Calculated properties

r2SCAN+rVV10 and r2SCAN predicts that Ba2ZnP2 (No. 72) has an effective LO phonon energy ħω_LO of 30 meV.
r2SCAN+U predicts that CuU2Si2O10(OH)2·6H2O (P-1) has a 3d-projected electron count per Cu site in the occupied bands of 9.2, a normalized first moment of the occupied Cu 3d projected density of states about the VBM of -3.15 eV, a 6d-projected electron count per U site in the occupied bands of 1.7, a normalized first moment of the occupied U 6d projected density of states about the VBM of -3.17 eV, a 5f-projected electron count per U site in the occupied bands of 2.5 and a normalized first moment of the occupied U 5f projected density of states about the VBM of -1.71 eV.
r2SCAN gives Ca3MoO6 (No. 148) a K0 of 118 GPa.
r2SCAN predicts that τ1-Fe3Al3Si2 has a maximum local spin magnetic moment μ_spin within a sphere of 1.63 μ_B.
r2SCAN gives Rh6CuIn5 (No. 65) a K0 of 175 GPa.
HSE06 gives Ni2Ge3O8 (No. 12) a volume per atom of 10.2 Å3/atom.
r2SCAN+SOC predicts that Sr2VN3 (No. 15) has a Seebeck coefficient at zero doping and 900 K with 1/τ(E) ∝ DOS(E) of -791 uV/K.
r2SCAN gives the (010) surface of MoP2 (Cmc21) (ending in P over Mo) a work function of 4.89 eV.
r2SCAN+rVV10 and r2SCAN predicts that PbAl(OH)2F3 (P-1) has a frequency of the strongest IR mode of 3497 1/cm, a highest infrared intensity among the vibrational modes of 1844 km/mol, a combined IR intensity of all vibrational modes of 6045 km/mol and a maximum polar LO phonon wavenumber of 3565 1/cm.
r2SCAN+rVV10 predicts that La3Ga4ClF (R3m) has a shear modulus of 37 GPa and a Young's modulus of 93 GPa.
r2SCAN+rVV10 gives Tl5Nb2S4Cl9 (No. 71) an unsigned quadrupole coupling constant (QCC) of S of 31.5 MHz and a highest NQR transition frequency for S of 15.9 MHz.
r2SCAN+rVV10 gives C2/c Pd5B2(100) on P21/m ZrSe3(001) (remark: this method failed a lab check: work of separation) an ideal work of separation of 1.36 J m⁻².
r2SCAN+U+rVV10 gives Tl2CoI4 (No. 11) a formation energy per atom of -0.53 eV per atom.
r2SCAN predicts that Ca7IrN6 (No. 72) has an n-type DOS effective mass of 8.3 m_e, an electron effective density of states (Nc) at room temperature of 6e+20 per cm³, an energy separation to the next conduction band of the same spin of 0.00 eV, a hole effective mass mp* of 3.4 m_e, a density of states effective mass of holes of 6.3 m_e and an effective DOS Nv (T = 300 K) of 4e+20 per cm³.
HSE06 predicts that InScN2 (P-3m1) (P-3m1 order with 25% unlike pairs) has an energy relative to the P-3m1 ordering with 50% unlike pairs of -7.328 meV atom⁻¹.
PBEsol gives BaMgMnO4 (No. 107) (remark: doubtful: it relaxed to a cell whose proportions differ from the given one's by over 8%) a magnetic moment of 0.00 μB per atom.
r2SCAN gives AlB4N5 (I-4m2) (at 7.5 GPa) a softest optical mode frequency at q = 0 (negative if unstable) of 256.5 1/cm, a lattice thermal conductivity at room temperature, averaged over x, y and z of 273.4 W/(m·K), a lattice contribution to the thermal conductivity normal to the c axis at room temperature of 333.8 W/(m·K) and an isotopically pure lattice thermal conductivity κ_pure at room temperature, averaged over x, y and z of 321.1 W/(m·K).
r2SCAN+U+rVV10 predicts that NaBiVCl6 (No. 163) has a Curie point temperature of 0.88 K, a mean-field ordering temperature of 1.2 K, a Curie–Weiss temperature of 1.2 K, a bandwidth of the spin-wave dispersion of 0.39 meV, a spin stiffness D of 1.4 meV Å² and an exchange stiffness of 0.01 pJ/m.
r2SCAN+D4+SOC gives Cs2ZnF4 (No. 139) a formation energy per atom of -2.86 eV per atom.
r2SCAN+rVV10 gives single-layer arsenene supported on graphite an ideal work of separation (unrelaxed) of 0.270 J m⁻², a monolayer–substrate separation of 3.56 Å, a work function Φ of the contact of 4.30 eV and a VL shift on addition of the two-dimensional layer of 0.325 eV.
r2SCAN gives Ag2HfSiO5 (No. 6) a formation energy per atom of -2.29 eV per atom.
r2SCAN gives CrRh4Ir (No. 65) a wavelength of the dip in reflectivity of 390 nm and a R_min at the reflectivity dip of 71 %.
r2SCAN+U+rVV10 predicts that Ge2VBr6 (No. 12) has an energy above hull (E_hull) of 17 meV atom⁻¹ and a calculated density of 4.42 g/cm³.
r2SCAN predicts that WCoNi2 (No. 63) has a calculated SOC-corrected band gap of 0.00 eV.